DFT results

Within r²SCAN, hexagonal Zr$_4$Al$_3$C$_6$ (P6$_3$/mmc) is found to have a L* (CIELAB colour) of 69, an a* of -6, a CIELAB b* of 2 and a chroma in the CIE L*a*b* colour space of 6.
tetragonal Y$_2$TiPt$_3$Ga$_4$ (P$\bar{4}$m2) was studied in r²SCAN, where its L* (CIELAB colour) equals 79, its a* equals -1, its CIELAB b* equals 10 and its chroma in the CIE L*a*b* colour space equals 10.
tetragonal Sr$_2$IrO$_4$ (I4/mmm) was studied in r²SCAN, where its L* (CIELAB colour) equals 42, its a* equals -5, its CIELAB b* equals -5 and its chroma in the CIE L*a*b* colour space equals 7.
Within r²SCAN, TiRhIrCu (Pmmm) is found to have a L* (CIELAB colour) of 84, an a* of -1, a CIELAB b* of -2 and a chroma in the CIE L*a*b* colour space of 2.
rhombohedral Ba$_2$PtZn$_6$Al (R$\bar{3}$m) was studied in r²SCAN, where its L* (CIELAB colour) equals 82, its a* equals -1, its CIELAB b* equals 4 and its chroma in the CIE L*a*b* colour space equals 5.
orthorhombic LuPt (Pnma) was studied in r²SCAN, where its L* (CIELAB colour) equals 73, its a* equals 5, its CIELAB b* equals -2 and its chroma in the CIE L*a*b* colour space equals 5.
Within r2SCAN+rVV10, 3R-Ta$_2$CS$_2$ (R$\bar{3}$m) is found to have a L* (CIELAB colour) of 59, an a* of -3, a CIELAB b* of -9 and a chroma in the CIE L*a*b* colour space of 9.
orthorhombic SrLaPt$_{10}$ (Pmmm) was studied in r²SCAN, where its L* (CIELAB colour) equals 84, its a* equals -1, its CIELAB b* equals 4 and its chroma in the CIE L*a*b* colour space equals 5.
tetragonal NiAgZn$_6$ (P4/mmm) was studied in r²SCAN, where its L* (CIELAB colour) equals 85, its a* equals -1, its CIELAB b* equals 2 and its chroma in the CIE L*a*b* colour space equals 2.
BaSrAg2Bi2 (P-3m1) was studied in r2SCAN+rVV10, where its L* (CIELAB colour) equals 77, its a* equals -1, its CIELAB b* equals 0.00 and its chroma in the CIE L*a*b* colour space equals 1.
monoclinic MgRh$_2$Zn$_6$ (C2/m) was studied in r²SCAN, where its L* (CIELAB colour) equals 79, its a* equals 0.00, its CIELAB b* equals 4 and its chroma in the CIE L*a*b* colour space equals 4.
Within r²SCAN, tetragonal TiTaPt$_2$ (P4/mmm) is found to have a L* (CIELAB colour) of 81, an a* of 0.00, a CIELAB b* of 8 and a chroma in the CIE L*a*b* colour space of 8.
monoclinic PtAuGe$_3$ (C2/m) was studied in r²SCAN, where its L* (CIELAB colour) equals 82, its a* equals 0.00, its CIELAB b* equals 1 and its chroma in the CIE L*a*b* colour space equals 1.
tetragonal CoNiAl$_2$ (P4/mmm) was studied in r²SCAN, where its L* (CIELAB colour) equals 68, its a* equals 7 and its chroma in the CIE L*a*b* colour space equals 7.
Within r²SCAN, hexagonal ScAuZn (P$\bar{6}$m2) is found to have a L* (CIELAB colour) of 76, an a* of 3, a CIELAB b* of 0.00 and a chroma in the CIE L*a*b* colour space of 3.
monoclinic Ca$_2$Ir$_2$ZnAl$_3$ (Cm) was studied in r²SCAN, where its L* (CIELAB colour) equals 78, its a* equals 3, its CIELAB b* equals 7 and its chroma in the CIE L*a*b* colour space equals 8.
rutile CrO$_2$ was studied in r2SCAN+U, where its L* (CIELAB colour) equals 42, its a* equals -1, its CIELAB b* equals -8 and its chroma in the CIE L*a*b* colour space equals 8.
Y2ZnAl2 (P4/mbm) was studied in r²SCAN, where its L* (CIELAB colour) equals 78, its a* equals -2, its CIELAB b* equals 1 and its chroma in the CIE L*a*b* colour space equals 2.
orthorhombic Ti$_3$Rh$_2$Si$_3$ (Cmcm) was studied in r²SCAN, where its L* (CIELAB colour) equals 78, its a* equals -2, its CIELAB b* equals 4 and its chroma in the CIE L*a*b* colour space equals 5.
orthorhombic SrAg$_5$Al$_2$ (Immm) was studied in r²SCAN, where its L* (CIELAB colour) equals 92, its a* equals -1, its CIELAB b* equals 8 and its chroma in the CIE L*a*b* colour space equals 8.
Within r²SCAN, Ti2Rh3 (I4/mmm) is found to have a L* (CIELAB colour) of 76, an a* of -1, a CIELAB b* of -2 and a chroma in the CIE L*a*b* colour space of 3.
Within r²SCAN, orthorhombic AgAu$_6$Sb (Fmmm) is found to have a L* (CIELAB colour) of 86, an a* of 1, a CIELAB b* of 6 and a chroma in the CIE L*a*b* colour space of 6.
Within r²SCAN, orthorhombic HfTi$_2$P (Cmcm) is found to have a L* (CIELAB colour) of 75, an a* of 4, a CIELAB b* of 1 and a chroma in the CIE L*a*b* colour space of 4.
Within r²SCAN, Sr2ZrIr4Ge3 (P-4m2) is found to have a L* (CIELAB colour) of 70, an a* of 8, a CIELAB b* of -4 and a chroma in the CIE L*a*b* colour space of 9.
rhombohedral Pt$_2$CuAu (R$\bar{3}$m) was studied in r²SCAN, where its L* (CIELAB colour) equals 85, its a* equals 0.00, its CIELAB b* equals 5 and its chroma in the CIE L*a*b* colour space equals 5.
Nd3Se4 (I-43d) was studied in r2SCAN+rVV10, where its L* (CIELAB colour) equals 53, its a* equals 5, its CIELAB b* equals -15 and its chroma in the CIE L*a*b* colour space equals 16.
trigonal Sr$_2$Au$_6$In (P$\bar{3}$m1) was studied in r²SCAN, where its L* (CIELAB colour) equals 86, its a* equals -3, its CIELAB b* equals 6 and its chroma in the CIE L*a*b* colour space equals 7.
Within r²SCAN, TiRh3Ge2 (P63/mmc) is found to have a L* (CIELAB colour) of 80, an a* of -1, a CIELAB b* of -3 and a chroma in the CIE L*a*b* colour space of 3.
Within r²SCAN, tetragonal Ca$_2$Pt$_3$AuAl$_4$ (P$\bar{4}$m2) is found to have a L* (CIELAB colour) of 87, an a* of 1, a CIELAB b* of 4 and a chroma in the CIE L*a*b* colour space of 4.
ThNiAl4Si2 (P4/mmm) was studied in r²SCAN, where its L* (CIELAB colour) equals 81, its a* equals -2, its CIELAB b* equals 1 and its chroma in the CIE L*a*b* colour space equals 3.
Within r²SCAN, orthorhombic BaMg$_2$Ga$_3$ (Cmcm) is found to have a L* (CIELAB colour) of 82, an a* of -2, a CIELAB b* of -2 and a chroma in the CIE L*a*b* colour space of 2.
Within r²SCAN, tetragonal CaAg$_4$Au$_8$ (I4/mmm) is found to have a L* (CIELAB colour) of 88, an a* of -1, a CIELAB b* of 21 and a chroma in the CIE L*a*b* colour space of 21.